Simulation summary

With r²SCAN+U, we obtain for cobalt platinum scandium oxide (CoPt2ScO6) (Imma) a density of 9.13 g/cm³ and an energy above competing phases of 86 meV/atom. Calculations on LiAl2Se3I (Cm) with r²SCAN+rVV10 yield a density of 3.86 g/cm³, an energy above competing phases of 30 meV/atom and a cohesive energy of 3.74 eV/atom.